Calculations on YPdSn in No. 62 with r²SCAN yield a 450 nm reflectance of 38 %, a 550 nm reflectance of 43 %, a 633 nm reflectance of 49 % and a 650 nm reflectance of 50 %.

With r²SCAN, we obtain for BaNiPdGa in R3m a 450 nm reflectance of 52 %, a 550 nm reflectance of 51 %, a 633 nm reflectance of 54 % and a 650 nm reflectance of 54 %.

With r²SCAN, we obtain for La6NiRhIr2 in No. 146 a 450 nm reflectance of 48 %, a 550 nm reflectance of 47 %, a 633 nm reflectance of 46 % and a 650 nm reflectance of 47 %.

With r²SCAN, we obtain for LaSc2Ge4 in No. 71 a 450 nm reflectance of 46 %, a 550 nm reflectance of 42 %, a 633 nm reflectance of 48 % and a 650 nm reflectance of 48 %.

With r²SCAN, we obtain for Y2RhIrSi4 in No. 38 a 450 nm reflectance of 42 %, a 550 nm reflectance of 50 %, a 633 nm reflectance of 53 % and a 650 nm reflectance of 53 %.

With r²SCAN, we obtain for YScZr2Sb2 in No. 107 a 450 nm reflectance of 40 %, a 550 nm reflectance of 42 %, a 633 nm reflectance of 46 % and a 650 nm reflectance of 47 %.

Calculations on Nb2Co3Ga in No. 194 with r²SCAN yield a 450 nm reflectance of 57 %, a 550 nm reflectance of 58 %, a 633 nm reflectance of 59 % and a 650 nm reflectance of 59 %.

Calculations on Hf7B6C3 in No. 65 with r²SCAN yield a 450 nm reflectance of 45 %, a 550 nm reflectance of 47 %, a 633 nm reflectance of 49 % and a 650 nm reflectance of 48 %.

With r²SCAN, we obtain for Nb3AuGa2 in No. 65 a 450 nm reflectance of 49 %, a 550 nm reflectance of 50 %, a 633 nm reflectance of 52 % and a 650 nm reflectance of 53 %.

Calculations on LaPtAuIn in F-43m with r²SCAN yield a 450 nm reflectance of 36 %, a 550 nm reflectance of 53 %, a 633 nm reflectance of 71 % and a 650 nm reflectance of 74 %.

Calculations on Hf2VAl3 in P63/mmc with r²SCAN yield a 450 nm reflectance of 52 %, a 550 nm reflectance of 54 %, a 633 nm reflectance of 55 % and a 650 nm reflectance of 56 %.

Calculations on La3In4Ga2 in No. 12 with r²SCAN yield a 450 nm reflectance of 47 %, a 550 nm reflectance of 46 %, a 633 nm reflectance of 47 % and a 650 nm reflectance of 47 %.

Calculations on strontium monocarbide in No. 12 with r²SCAN+rVV10 yield a 450 nm reflectance of 10 %, a 550 nm reflectance of 44 %, a 633 nm reflectance of 59 % and a 650 nm reflectance of 60 %.

Calculations on BaPdGe3 in I4mm with r²SCAN yield a 450 nm reflectance of 53 %, a 550 nm reflectance of 50 %, a 633 nm reflectance of 49 % and a 650 nm reflectance of 49 %.

Calculations on La2Ag4Al5 in No. 71 with r²SCAN yield a 450 nm reflectance of 58 %, a 550 nm reflectance of 57 %, a 633 nm reflectance of 56 % and a 650 nm reflectance of 56 %.

With r²SCAN, we obtain for Hf3Cu2Al7 in No. 166 a 450 nm reflectance of 56 %, a 550 nm reflectance of 59 %, a 633 nm reflectance of 57 % and a 650 nm reflectance of 58 %.

With r²SCAN+rVV10, we obtain for NbNi2Se3 in No. 11 a 450 nm reflectance of 42 %, a 550 nm reflectance of 39 %, a 633 nm reflectance of 39 % and a 650 nm reflectance of 39 %.

With r²SCAN, we obtain for Rh4Cu2B3 in No. 38 a 450 nm reflectance of 48 %, a 550 nm reflectance of 52 %, a 633 nm reflectance of 53 % and a 650 nm reflectance of 54 %.

With r²SCAN, we obtain for La2CuAu3 in No. 69 a 450 nm reflectance of 47 %, a 550 nm reflectance of 45 %, a 633 nm reflectance of 68 % and a 650 nm reflectance of 71 %.

Calculations on La2Pd4Sb3P in No. 115 with r²SCAN yield a 450 nm reflectance of 46 %, a 550 nm reflectance of 47 %, a 633 nm reflectance of 47 % and a 650 nm reflectance of 46 %.

Calculations on La2Ni3IrSb4 in No. 115 with r²SCAN yield a 450 nm reflectance of 43 %, a 550 nm reflectance of 48 %, a 633 nm reflectance of 49 % and a 650 nm reflectance of 50 %.

With r²SCAN, we obtain for Y2Ni2Cu in No. 15 a 450 nm reflectance of 57 %, a 550 nm reflectance of 56 %, a 633 nm reflectance of 56 % and a 650 nm reflectance of 57 %.

With r²SCAN, we obtain for Zr2Be2Zn in No. 65 a 450 nm reflectance of 51 %, a 550 nm reflectance of 52 %, a 633 nm reflectance of 57 % and a 650 nm reflectance of 58 %.

Calculations on Ta2Ru5As in No. 55 with r²SCAN yield a 450 nm reflectance of 57 %, a 550 nm reflectance of 54 %, a 633 nm reflectance of 54 % and a 650 nm reflectance of 54 %.